non-crystalline Si₄₃.₄N₅₁.₉H₄.₇ (at.%, mass density 2.8 g cm⁻³); r2SCAN+rVV10 (remark: a learned potential made the glass); vibrational entropy at 300 K 1.23 k_B per atom; zero-point energy 112 meV/atom
non-crystalline (ZnO)₀.₄₈₈(ZrO₂)₀.₃₄₉(In₂O₃)₀.₁₆₃; r2SCAN+rVV10 (remark: a learned potential made the glass); vibrational entropy at 300 K 2.62 k_B per atom; zero-point energy 61.3 meV/atom
non-crystalline Si₀.₆₁Al₀.₃₉O₁.₁₈₂N₀.₄₁₅; r2SCAN+rVV10 (remark: a learned potential made the glass); vibrational entropy at 300 K 1.50 k_B per atom; zero-point energy 101 meV/atom
non-crystalline Ge₈Sb₅₆S₃₆; r2SCAN+rVV10 (remark: a learned potential made the glass); vibrational entropy at 300 K 4.87 k_B per atom; zero-point energy 27.7 meV/atom
amorphous As46Si21Se33; r2SCAN+rVV10 (remark: a learned potential made the glass); vibrational entropy at 300 K 4.23 k_B per atom; zero-point energy 35.5 meV/atom
non-crystalline (Al₂O₃)₀.₃₆₁(SiO₂)₀.₃₆₁(B₂O₃)₀.₁₄₃(ZrO₂)₀.₁₃₅; r2SCAN+rVV10 (remark: a learned potential made the glass); vibrational entropy at 300 K 1.68 k_B per atom; zero-point energy 99.4 meV/atom
non-crystalline (Al₂O₃)₀.₇₁(Nb₂O₅)₀.₂₉; r2SCAN+rVV10 (remark: a learned potential made the glass); vibrational entropy at 300 K 1.78 k_B per atom; zero-point energy 84.8 meV/atom
amorphous Bi66Nb34 oxide; r2SCAN+rVV10 (remark: a learned potential made the glass); vibrational entropy at 300 K 3.12 k_B per atom; zero-point energy 57.4 meV/atom
non-crystalline (SiO₂)₀.₆₄₈(ZnO)₀.₂₅₃(Y₂O₃)₀.₀₆(Na₂O)₀.₀₃₈; r2SCAN+rVV10 (remark: a learned potential made the glass); vibrational entropy at 300 K 2.10 k_B per atom; zero-point energy 88.6 meV/atom
a-Mo₇₂Ti₁₆Nb₁₂; r²SCAN (remark: a learned potential made the glass; some cells are partly ordered); vibrational entropy at 300 K 4.08 k_B per atom; zero-point energy 30.6 meV/atom
amorphous Si53B34H13 at 2.191 g/cm³; r2SCAN+rVV10 (remark: a learned potential made the glass); vibrational entropy at 300 K 1.67 k_B per atom; zero-point energy 103 meV/atom
non-crystalline (SnO₂)₀.₆₀₂(SiO₂)₀.₃₂₃(Al₂O₃)₀.₀₇₅; r2SCAN+rVV10 (remark: a learned potential made the glass); vibrational entropy at 300 K 2.07 k_B per atom; zero-point energy 82.1 meV/atom
non-crystalline Si₁₁C₇₆H₁₃ (at.%, mass density 2.675 g cm⁻³); r2SCAN+rVV10 (remark: a learned potential made the glass); vibrational entropy at 300 K 0.710 k_B per atom; zero-point energy 172 meV/atom
non-crystalline (ZnO)₀.₆₅(SnO₂)₀.₃₅; r2SCAN+rVV10 (remark: a learned potential made the glass); vibrational entropy at 300 K 2.66 k_B per atom; zero-point energy 62.0 meV/atom
a-Co₆₁B₂₀P₁₉; r²SCAN (remark: a learned potential made the glass); vibrational entropy at 300 K 2.71 k_B per atom; zero-point energy 55.0 meV/atom
non-crystalline Ge₅As₂₃Se₇₂; r2SCAN+rVV10 (remark: a learned potential made the glass); vibrational entropy at 300 K 5.10 k_B per atom; zero-point energy 26.1 meV/atom